Simulation summary

r2SCAN+rVV10 gives monoclinic TaK₂Br₂Cl₄ in C2/m an energy above the ground-state hull of 17 meV atom⁻¹, an atomization energy per atom of 3.84 eV/atom, a crystallographic density Dx of 3.70 g/cm^3 and a ΔEf with SOC of -1.792 eV/atom. r2SCAN predicts that rhombohedral CuBiO₂ in R3̄m has an electron effective mass m* of 0.43 m_0.